DFT results

SrAu2P4 (Fddd) was studied in r²SCAN + SOC (remark: The undoped crystal's own electrons and holes change the coefficient by 10 μV/K or more up to 10¹⁸ per cm³ at 300 K, up to 10¹⁹ at 600 K and up to 10²⁰ at 900 K, and the second set's often at heavier doping and lower temperature too. Those values hang on the gap, and on giving electrons and holes the same relaxation time. r2SCAN usually makes a gap too narrow. HSE06 gives these bands a gap of 0.45 eV), where its thermopower S (undoped, T = 300 K) equals 109 μV/K, its thermopower S (undoped, T = 600 K) equals 73 μV/K and its thermopower S (undoped, T = 900 K) equals 63 μV/K.

Within r²SCAN + SOC, RhAsO4 (I41md) (remark: The undoped crystal's own electrons and holes change the coefficient by 10 μV/K or more up to 10¹⁹ per cm³ at 300 K, up to 10²⁰ at 600 K and up to 10²¹ at 900 K, and the second set's often at heavier doping and lower temperature too. Those values, of which some even have their sign reversed, hang on the gap, and on giving electrons and holes the same relaxation time. r2SCAN usually makes a gap too narrow. HSE06 gives these bands a gap of 1.50 eV) is found to have a thermopower S (undoped, T = 300 K) of -289 μV/K, a thermopower S (undoped, T = 600 K) of -195 μV/K and a thermopower S (undoped, T = 900 K) of -165 μV/K.